Within DFT-PBEsol, B2Ni2Ta (I4/mmm) is found to have a net magnetic moment μ of 0.00 μB/atom.
GaMgSr3 (Cmcm) was studied in DFT-r2SCAN, where its D(E_F) equals 0.69 per eV per atom.
CaCuPt2O6 (C2/m) was studied in r2SCAN+U, where its K_0 equals 100 GPa.
Within r2SCAN+rVV10 with HSE06 band edges, the point defect V(Sb) in ordered In0.75Al0.25Sb (P-43m) (defect formation energy minimized over growth conditions) (remark: further charges may be stable) is found to have a formation energy in the -3 charge state with the Fermi level at the valence band maximum of 4.77 eV.